Computed values

Within r²SCAN, SrLaPt4 [F-43m, #216] is found to have a unscreened plasma energy of free electrons of 4.34 eV, a lowest plasmon of 12.14 eV, a plasmonic quality −ε1/ε2 at 633 nm of 0.30, a sunlight absorbed by an opaque piece of 42 %, a daylight through a 10 nm film of 29 % and a mean interband ε2 from 800 to 2500 nm of 31.
Within r²SCAN, Y2Pt3Al4Ge [P-4m2] is found to have a unscreened plasma energy of free electrons of 4.80 eV, a least unscreened plasma energy over polarisations of 2.77 eV, a lowest plasmon of 16.32 eV, a plasmonic quality −ε1/ε2 at 633 nm of 0.29, a sunlight absorbed by an opaque piece of 37 % and a daylight through a 10 nm film of 28 %.
AgAu10Ga2 [Fmmm, #69] was studied in r²SCAN, where its unscreened plasma energy of free electrons equals 5.53 eV, its least unscreened plasma energy over polarisations equals 4.84 eV, its plasmonic quality −ε1/ε2 at 633 nm equals 1.2, its sunlight absorbed by an opaque piece equals 26 %, its daylight through a 10 nm film equals 34 % and its width of hyperbolic range equals 0.00 eV.
LaAm3N4 [Cmmm, #65] was studied in r²SCAN, where its unscreened plasma energy of free electrons equals 1.86 eV, its least unscreened plasma energy over polarisations equals 1.39 eV, its lowest plasmon equals 12.86 eV, its sunlight absorbed by an opaque piece equals 64 %, its daylight through a 10 nm film equals 51 % and its width of hyperbolic range equals 0.00 eV.
Within r²SCAN, Pd8Zn2Se [P4/mmm, #123] is found to have a unscreened plasma energy of free electrons of 4.22 eV, a plasmonic quality −ε1/ε2 at 633 nm of 0.49, a sunlight absorbed by an opaque piece of 34 %, a daylight through a 10 nm film of 23 %, a width of hyperbolic range of 0.00 eV and a mean interband ε2 from 800 to 2500 nm of 45.
Within r²SCAN, MgNiGe2 [Cmcm, #63] is found to have a unscreened plasma energy of free electrons of 5.29 eV, a least unscreened plasma energy over polarisations of 4.83 eV, a lowest plasmon of 16.84 eV, a plasmonic quality −ε1/ε2 at 633 nm of 0.15, a sunlight absorbed by an opaque piece of 38 % and a daylight through a 10 nm film of 20 %.
Within r²SCAN, ZrPdPt4 [Cmcm] is found to have a unscreened plasma energy of free electrons of 3.97 eV, a least unscreened plasma energy over polarisations of 3.50 eV, a sunlight absorbed by an opaque piece of 38 %, a daylight through a 10 nm film of 18 %, a width of hyperbolic range of 0.00 eV and a mean interband ε2 from 800 to 2500 nm of 51.
Within r²SCAN, Y2Nb2C3 [C2/m, #12] is found to have a unscreened plasma energy of free electrons of 3.15 eV, a least unscreened plasma energy over polarisations of 2.03 eV, a lowest plasmon of 16.46 eV, a sunlight absorbed by an opaque piece of 52 %, a daylight through a 10 nm film of 35 % and a width of hyperbolic range of 0.05 eV.
CaRuBN [P4/nmm, #129] was studied in r²SCAN, where its unscreened plasma energy of free electrons equals 5.23 eV, its least unscreened plasma energy over polarisations equals 0.91 eV, its lowest plasmon equals 12.49 eV, its plasmonic quality −ε1/ε2 at 633 nm equals 0.10 and its sunlight absorbed by an opaque piece equals 39 %.
Within r²SCAN, Ti4Mn5Al [P4/mmm] is found to have a unscreened plasma energy of free electrons of 3.99 eV, a least unscreened plasma energy over polarisations of 2.18 eV, a lowest plasmon of 17.62 eV, a sunlight absorbed by an opaque piece of 43 %, a daylight through a 10 nm film of 29 % and a width of hyperbolic range of 0.00 eV.
Within r²SCAN, AuGaAl [P4/nmm, #129] is found to have a unscreened plasma energy of free electrons of 7.56 eV, a least unscreened plasma energy over polarisations of 7.19 eV, a lowest plasmon of 15.17 eV, a plasmonic quality −ε1/ε2 at 633 nm of 0.57, a sunlight absorbed by an opaque piece of 29 % and a daylight through a 10 nm film of 35 %.
Within r²SCAN, MgScSe2 [P-3m1, #164] is found to have a unscreened plasma energy of free electrons of 3.13 eV, a least unscreened plasma energy over polarisations of 0.43 eV, a lowest plasmon of 1.73 eV, a width of clear window above plasmon of 0.07 eV, a sunlight absorbed by an opaque piece of 59 % and a daylight through a 10 nm film of 90 %.
LaPdAl4Ge2 [R-3m] was studied in r²SCAN, where its unscreened plasma energy of free electrons equals 3.43 eV, its least unscreened plasma energy over polarisations equals 2.32 eV, its lowest plasmon equals 15.06 eV, its sunlight absorbed by an opaque piece equals 50 %, its daylight through a 10 nm film equals 18 % and its width of hyperbolic range equals 0.00 eV.
Within r²SCAN, CaMg2Au2Zn2 [R-3m, #166] is found to have a unscreened plasma energy of free electrons of 6.21 eV, a least unscreened plasma energy over polarisations of 4.76 eV, a lowest plasmon of 9.18 eV, a plasmonic quality −ε1/ε2 at 633 nm of 1.9, a sunlight absorbed by an opaque piece of 25 % and a daylight through a 10 nm film of 47 %.
Ti2Nb2In [C2/m, #12] was studied in r²SCAN, where its unscreened plasma energy of free electrons equals 2.73 eV, its least unscreened plasma energy over polarisations equals 2.27 eV, its lowest plasmon equals 17.52 eV, its sunlight absorbed by an opaque piece equals 40 %, its daylight through a 10 nm film equals 17 % and its width of hyperbolic range equals 0.00 eV.
RhZn5 [Immm, #71] was studied in r²SCAN, where its unscreened plasma energy of free electrons equals 5.29 eV, its least unscreened plasma energy over polarisations equals 4.12 eV, its lowest plasmon equals 13.83 eV, its sunlight absorbed by an opaque piece equals 44 %, its daylight through a 10 nm film equals 24 % and its width of hyperbolic range equals 0.00 eV.